Simulation summary

Formula  Symmetry  Case  Theory  Remark  Result
KCa12Si4O18(SO4)2F  R-3m  -  r2SCAN  -  splitting of the top two valence bands 0.00 eV
La2AuAs2O  C2/m  free holes  r2SCAN + SOC  The undoped crystal's own electrons and holes change the coefficient by 10 μV/K or more up to 10¹⁹ per cm³ at 300 K, up to 10²⁰ at 600 K and up to 10²⁰ at 900 K, and the second set's often at heavier doping and lower temperature too. Those values, of which some even have their sign reversed, hang on the gap, and on giving electrons and holes the same relaxation time. r2SCAN usually makes a gap too narrow. HSE06 gives these bands a gap of 0.27 eV  Seebeck coefficient at 900 K and a carrier concentration of 1e+18 cm⁻³ 1 μV/K; Seebeck coefficient at 900 K and a carrier concentration of 1e+19 cm⁻³ 18 μV/K; Seebeck coefficient at 900 K and a carrier concentration of 1e+20 cm⁻³ 117 μV/K; Seebeck coefficient at 900 K and a carrier concentration of 1e+21 cm⁻³ 45 μV/K